First-principles data

With GGA-PBEsol, we obtain for Al4MgZnS8 in F-43m a unit cell volume of 1020 Å³ and a number of formula units Z of 4.
With r2SCAN meta-GGA, we obtain for Mg2ScAlO5 in R3m a volume of the conventional unit cell (hexagonal axes) of 296.7 Å³, a number of atoms in the cell of 27 and a volume per atom of 10.99 Å³.